First-principles data

A Sr dopant on an Y site in Al11RuY (C2/m) (1 in every 4 substituted) was studied in SOGGA (remark: doubtful: it includes the strain energy of another functional's geometry), where its ΔE_sub equals 0.6 eV.
Ba2YNbO6 (C2/m) was studied in r²SCAN, where its number of electrons in occupied 2p states per O atom equals 5.1 and its VBM-referenced center of mass of the occupied O 2p partial DOS equals -1.59 eV.